DFT results

## perovskite YScO3(001) with a cubic NaCl(110) overlayer, fit 3
r²SCAN+rVV10 with HSE06 band edges results
valence band offset (NaCl relative to YScO3): -1.31 eV
conduction band offset (NaCl relative to YScO3): -0.932 eV

## rhombohedral CaMgC2O6(10-11) with an orthorhombic Ag2GeO3(010) overlayer
r²SCAN+rVV10 with HSE06 band edges results
valence band offset (Ag2GeO3 relative to CaMgC2O6): 1.33 eV
conduction band offset (Ag2GeO3 relative to CaMgC2O6): -4.63 eV

## cubic Li3Sb(110) with a cubic GaAs(110) overlayer
r²SCAN+rVV10 with HSE06 band edges results
valence band offset (GaAs relative to Li3Sb): -0.184 eV
conduction band offset (GaAs relative to Li3Sb): 0.0939 eV

## tetragonal CuGaSe2(110) with a tetragonal CdZnTe2(100) [zincblende (110)] overlayer
r²SCAN+rVV10 with HSE06 band edges results
valence band offset (CdZnTe2 relative to CuGaSe2): -0.09 eV
conduction band offset (CdZnTe2 relative to CuGaSe2): 0.07 eV

## Pnma Mg2SiO4(101) on P-42m AgIn5Se8(001)
r²SCAN+rVV10 with HSE06 band edges results
valence band offset (Mg2SiO4 relative to AgIn5Se8): -0.740 eV
conduction band offset (Mg2SiO4 relative to AgIn5Se8): 4.86 eV

## triclinic In4Sn3O12(001) with a rhombohedral Al2O3(0001) overlayer
r²SCAN+rVV10 with HSE06 band edges results
valence band offset (Al2O3 relative to In4Sn3O12): 1.63 eV
conduction band offset (Al2O3 relative to In4Sn3O12): 7.05 eV

## trigonal SrMg2As2(10-11) with a zinc-blende ZnTe(100) overlayer
r²SCAN+rVV10 with HSE06 band edges results
valence band offset (ZnTe relative to SrMg2As2): 0.0645 eV
conduction band offset (ZnTe relative to SrMg2As2): 0.240 eV

## cubic Lu2Ti2O7(110) with a vacancy-ordered double perovskite Cs2ZrCl6(110) overlayer
r²SCAN+rVV10 with HSE06 band edges results
valence band offset (Cs2ZrCl6 relative to Lu2Ti2O7): -1.03 eV
conduction band offset (Cs2ZrCl6 relative to Lu2Ti2O7): -0.378 eV

## zircon-type CaCrO4(101) with a cubic CdSe(110) overlayer
r²SCAN+rVV10 with HSE06 band edges results
valence band offset (CdSe relative to CaCrO4): 1.73 eV
conduction band offset (CdSe relative to CaCrO4): -0.43 eV

## tetragonal Bi2O2Se(103) with a cubic KZnF3(100) overlayer
r²SCAN+rVV10 with HSE06 band edges results
valence band offset (KZnF3 relative to Bi2O2Se): -2.06 eV
conduction band offset (KZnF3 relative to Bi2O2Se): 3.37 eV

## hexagonal MoSe2(0001) with a chalcopyrite AgGaTe2(103) overlayer
r²SCAN+rVV10 with HSE06 band edges results
valence band offset (AgGaTe2 relative to MoSe2): 0.29 eV
conduction band offset (AgGaTe2 relative to MoSe2): -0.05 eV

## tetragonal AlInP2(001) [zincblende (100)] with a tetragonal ZnSnAs2(100) overlayer, fit 4
r²SCAN+rVV10 with HSE06 band edges results
remark: not checked against measurements
valence band offset (ZnSnAs2 relative to AlInP2): 0.84 eV
conduction band offset (ZnSnAs2 relative to AlInP2): -0.70 eV

## P-3m1 MgCl2(0001) on R-3 ScCl3(0001)
r²SCAN+rVV10 with HSE06 band edges results
valence band offset (MgCl2 relative to ScCl3): -0.0999 eV
conduction band offset (MgCl2 relative to ScCl3): 1.75 eV

## cubic InP(110) with a cubic MgAl2O4(110) overlayer
r²SCAN+rVV10 with HSE06 band edges results
valence band offset (MgAl2O4 relative to InP): -3.41 eV
conduction band offset (MgAl2O4 relative to InP): 2.48 eV

## P4/nmm LaOBr(001) on P4/nmm PbClF(001)
r²SCAN+rVV10 with HSE06 band edges results
valence band offset (LaOBr relative to PbClF): 0.55 eV

## orthorhombic ZnGeN2(010) with a cubic Si(100) overlayer
r²SCAN+rVV10 with HSE06 band edges results
valence band offset (Si relative to ZnGeN2): 2.27 eV
conduction band offset (Si relative to ZnGeN2): 0.12 eV